{"formula": "orthorhombic GeSc₃Te₂(150) surface", "sg": "Immm, #71", "xc": "r2SCAN+rVV10", "surface energy σ [J m⁻²]": 0.8}
{"formula": "cubic CrMn₂Ni(110) surface", "sg": "Fm-3m, #225", "case": "6.0 Å slab", "xc": "MEAM (force field)", "surface energy σ [J m⁻²]": 1.7}